Computed values

HSE predicts that fluorine on the tellurium site in ScInTe₃ (Cmc2₁) (site at 0 0.4 0.69, multiplicity 4, Wyckoff letter a) has a (+1/0) CTL above the VBM of 0.37 eV, a (+1/0) CTL below the CBM of 0.79 eV, a (0/−1) CTL above the VBM of 0.57 eV and a (0/−1) CTL below the CBM of 0.59 eV.

r2SCAN+D3(BJ)-ATM predicts that a neutral C vacancy (next to 4 Ti and 2 V) in TiVC (I-4m2) (30-atom cell, from the pure elements) has a formation energy E_f of 2.5 eV.

r²SCAN predicts that KBrI6 (R-3m) (remark: doubtful: it relaxed to a cell whose proportions differ from the given one's by over 8%) has a volume of 50 A^3/atom.

GGA-PBEsol predicts that NaClF (I4/mmm) (biaxial ε∥ = -0.8%, (110) plane) has a hole effective mass mh* harmonically averaged over directions of 1.722 m0, a total energy per atom referenced to zero strain of 0.580 meV per atom and an average in-plane normal stress (+ tensile, − compressive) of -0.484 GPa.

r²SCAN predicts that weberite-type La₃TaO₇ has a theoretical min. direct gap of 4.116 eV. Measurements on La3TaO7 (Cmcm) find a band gap of 4.6 eV (orthorhombic weberite).

r²SCAN gives β-Mg₂P₂O₇ a B/G ratio of 1.85, a vl of 8.43 km s⁻¹, a transverse acoustic velocity of 4.72 km s⁻¹, an average sound speed v_avg of 5.26 km s⁻¹, a TD of 711 K and a minimum lattice contribution to the thermal conductivity of 2.1 W m-1 K-1.

r2SCAN+rVV10 gives NaScAt₄ (P2/m) an energy above the hull (EAH) of 27 meV per atom, a theoretical density of 6.39 g/cm3 and a ΔHf (incl. SOC) of -1.032 eV/atom.

r2SCAN+U+rVV10 predicts that Mo3SCl7 (P3m1) has a net magnetization of 0.3 μB per atom.

r2SCAN+rVV10 predicts that AgCu₂Cl₆ (P1̄) has a shear modulus of 13.3 GPa, a Young's modulus (Y) of 33.7 GPa, a lateral contraction ratio ν of 0.26, a theoretical density of 3.76 g/cm3, a bulk modulus B of 23.3 GPa and an AU of 0.87.

r2SCAN+U gives Li₆NiV₂O₆F₃ (P3̄1m) a ΔEf of -2.6 eV/atom.

HSE gives PdAlTe₄ (C2/m) (biaxial ε∥ = -2.4%, (001) plane) a volume of 25 A^3/atom.

r²SCAN gives ScZrAl2 (Pmmm) an average net Bader charge per Sc atom of 1.25 e, an average net Bader charge per Zr atom of 0.73 e and an average net Bader charge per Al atom of -0.99 e.

r2SCAN + SOC gives holes in C₆H₄AgN₅ (P1̄) (remark: The holes are so heavy that they may hop rather than move in bands, which the calculation assumes) a maximum power factor per unit relaxation time (PF/τ) at 300 K of 9.2 ×10¹⁰ W/(m K² s), a maximum power factor per unit relaxation time (PF/τ) at 600 K of 9.7 ×10¹⁰ W/(m K² s) and a maximum power factor per unit relaxation time (PF/τ) at 900 K of 7.9 ×10¹⁰ W/(m K² s).

r²SCAN gives ThNiAs (I4₁md) an interband imaginary permittivity ε″ at 3 eV of 12 and an interband imaginary permittivity ε″ at 5 eV of 8.6.

r2SCAN+U predicts that CoInTeO₆ (P312) has an electron effective mass in the ab plane of 0.35 m0 and a me* along c of 0.32 m0.

r2SCAN+U+rVV10 predicts that Tl₂MnAcCl₈ (P1̄) has a CBM effective mass of 7.90 m0.

GGA-PBEsol gives NiAs-type BaO (P6₃/mmc) (biaxial ε∥ = +1%, (101̄0) plane) a total energy per atom referenced to zero strain of 1.493 meV per atom and an average in-plane normal stress (+ tensile, − compressive) of 1.310 GPa.

r²SCAN predicts that Mo₃N₂ (Immm) has a ΔEf of -0.4 eV/atom.

r²SCAN predicts that LaRhIrAl5 (Imm2) has a bulk modulus B of 99 GPa.

r2SCAN+rVV10 with HSE06 band edges predicts that sulfur on the oxygen site in LiTlHPO₃ (C2) (4c position, (x, y, z) = (0.15, 0.56, 0.59)) (remark: further charges may be stable) has a zero-phonon line for electron capture in charge state +1 of 3.92 eV, a structural relaxation energy after a defect of charge +1 captures an electron of 1.01 eV, an average phonon energy for electron capture in charge state +1 of 48 meV, a classical energy barrier to non-radiative electron capture by the defect in charge state +1 of 2.08 eV, a free-to-bound emission peak (radiative electron capture, initial q = +1) of 2.90 eV and an emission linewidth at 300 K for electron capture by the +1 charge state of 0.61 eV.

r²SCAN gives HfZrTiPd₄As₄ (Pm) a plasma frequency ωp of 0.82 eV, a r.m.s. Fermi speed of 2.22 ×10⁵ m/s, a ρ0 × λ of 175 ×10⁻¹⁶ Ω m², a smallest intraband plasma frequency of 0.57 eV, a maximum plasma energy ħω_p of 1.01 eV and a best-axis ρλ of 106 ×10⁻¹⁶ Ω m².

r²SCAN gives MgNi₅Al₄ (P4/mmm) a mean Mg Bader volume of 5.5 Å3, a mean Ni Bader volume of 18.6 Å3 and a mean Al Bader volume of 5.8 Å3.

r2SCAN+rVV10 predicts that Na₂MgTe₂ (Ibam) has a mean Na Bader volume of 11.1 Å3, a mean Mg Bader volume of 7.1 Å3 and a mean Te Bader volume of 61.8 Å3.

r²SCAN predicts that TiSiO₄ (P2/c) has a ΔEf of -3.1 eV/atom.